Calculated properties

Rh2B [Pnma]
functional: MACE-MPA-0 (machine-learned potential)
remark: doubtful: it relaxed to a cell whose proportions differ from the given one's by over 8%
unit cell volume: 138.3 Å³
number of formula units Z: 4
volume per atom: 11.52 Å³

Na6RuF12 [P-1]
functional: r2SCAN
cell volume V (19 atoms): 258.4 Å³

KNiF3 [P4/mmm]
functional: PET-OMat-S (machine-learned potential)
unit cell volume: 67.33 Å³
number of formula units Z: 1

Rh3Be4 [C2/m]
functional: r2SCAN
unit-cell volume: 287.3 Å³
number of atoms in the cell: 28
volume per atom: 10.26 Å³

TlAgTiTe3 [Cmcm]
functional: r2SCAN
unit cell volume: 683.8 Å³
number of atoms in the cell: 24

K2ZnS2 [Ibam]
functional: r2SCAN+rVV10
unit cell volume (Z = 4): 512.4 Å³

CsLiBe2Cl6 [P1]
functional: r2SCAN+rVV10
conventional cell volume: 232.3 Å³
number of formula units Z: 1

Rh2NiCu2Al5 [Cm]
functional: HSE06
unit-cell volume: 283.8 Å³
number of formula units Z: 2
volume per atom: 14.19 Å³